[PBE0] tetragonal HfSiC2 [P-4m2], +1.5% biaxial strain in the (001) plane, other dimensions held (remark: doubtful: the step to a band edge, which was taken from another method's bands, may not hold here): computed band gap = 1.36 eV